Computed values

When Cr5Cu (P2/m) is calculated with DFT-r2SCAN, the conventional cell volume (Z = 1) is 68.31 Å³.
When KPd2Ge (P63/mmc) is calculated with DFT-r2SCAN, the volume of the unit cell is 190.6 Å³, the number of formula units Z is 2 and the volume per atom is 23.82 Å³.
We ran DFT-HSE06 on Rb2LiAsF6 (Fm-3m) and found that its cell volume V is 600.1 Å³ and its number of formula units Z is 4.
We ran r2SCAN+rVV10 on TiTeH2 (R-3m) and found that its cell volume (hexagonal axes) is 310.6 Å³, its number of atoms in the cell is 24 and its volume per atom is 12.94 Å³.
We ran DFT (LDA) on MgAl2S4 (R-3m) and found that its volume of the unit cell (hexagonal axes, Z = 3) is 416.8 Å³.
We ran revPBE on Ca10Ge16B6O51 (Pba2) and found that its unit cell volume (166 atoms) is 1999 Å³.
When TaNiPt (C2/m) is calculated with DFT-r2SCAN, the volume of the conventional unit cell is 354.2 Å³ and the number of formula units Z is 8.
When Li8BaZn (P-6) is calculated with DFT-PBEsol, the cell volume (10 atoms) is 238.6 Å³ and the volume per atom is 23.86 Å³.
When K2OsBr6 (Fm-3m) is calculated with DFT-PBEsol, the unit cell volume (Z = 4) is 1059 Å³.
We ran PET-OMat-S (machine-learned potential) on CsGeI3 (R3m) and found that its cell volume (hexagonal axes, 15 atoms) is 692.6 Å³.
When HfPtS2Se2 (P-3m1) is calculated with r2SCAN+rVV10, the unit-cell volume is 134.2 Å³ and the number of atoms in the cell is 6.
When IrPt2Si4 (C2/m) is calculated with DFT-r2SCAN, the unit cell volume (Z = 2) is 216.5 Å³.
We ran PET-OMAD-S (machine-learned potential) on ZrSi2C3 (Pmm2) and found that its unit cell volume (12 atoms) is 145.8 Å³.
We ran DFT-HSE06 on Ag2ZnSiS4 (Pmn21) and found that its cell volume V (16 atoms) is 337.4 Å³ and its volume per atom is 21.09 Å³.
We ran r2SCAN+SOC on Hg2ZnSSe2 (Imm2) and found that its cell volume V (12 atoms) is 307.4 Å³.
When ScNbMnCo (P4mm) is calculated with PET-OMat-S (machine-learned potential), the volume of the unit cell is 59.73 Å³ and the number of atoms in the cell is 4.
We ran r2SCAN+D3(BJ) on ZrPtSe4 (C2/m) and found that its unit cell volume (24 atoms) is 577.9 Å³.
When LaMgCu2 (Pmmn) is calculated with DFT-r2SCAN, the cell volume V (Z = 2) is 166.4 Å³ and the volume per atom is 20.80 Å³.
When K4(B3H8)2(B12H12) (C2/m) is calculated with DFT-r2SCAN, the unit cell volume is 1074 Å³, the number of atoms in the cell is 100 and the volume per atom is 10.74 Å³.
We ran r2SCAN+rVV10 on CaPbZr2O6 (Imm2) and found that its cell volume V (Z = 2) is 270.1 Å³ and its volume per atom is 13.51 Å³.
When CoVO4 (Cmmm) is calculated with PET-MAD-S 1.6 (machine-learned potential), the cell volume V (12 atoms) is 108.2 Å³.
When LaGe2TaO8 (I-4m2) is calculated with DFT-r2SCAN, the unit cell volume (24 atoms) is 304.0 Å³.
We ran SOGGA on Li2RaGeSe4 (I-42m) and found that its unit cell volume is 409.5 Å³ and its number of atoms in the cell is 16.
We ran DFT-PBEsol on La2PtO4 (I4/mmm) and found that its unit cell volume (14 atoms) is 204.7 Å³.
We ran DFT (LDA) on Cr8Al3B (P422) and found that its volume of the unit cell (Z = 1) is 137.6 Å³.
When CeNH (F-43m) is calculated with DFT-r2SCAN, the volume of the unit cell is 159.4 Å³, the number of atoms in the cell is 12 and the volume per atom is 13.28 Å³.
When PtCdAgZn (P4mm) is calculated with DFT-PBEsol, the unit-cell volume is 65.08 Å³ and the number of atoms in the cell is 4.
When CeOBr (P4/nmm) is calculated with r2SCAN+rVV10, the unit-cell volume is 124.0 Å³ and the number of formula units Z is 2.
When Y2AsBi (P4/mmm) is calculated with DFT-HSE06, the cell volume (4 atoms) is 111.6 Å³.
We ran DFT-r2SCAN on Y2Pd2O5 (P42/m) and found that its cell volume (18 atoms) is 224.1 Å³.
We ran DFT-r2SCAN on Zr2TaC2 (C2/c) and found that its unit cell volume (Z = 4) is 295.6 Å³ and its volume per atom is 14.78 Å³.
When TaNb5P6 (Cm) is calculated with DFT (LDA), the cell volume V is 368.5 Å³ and the number of atoms in the cell is 24.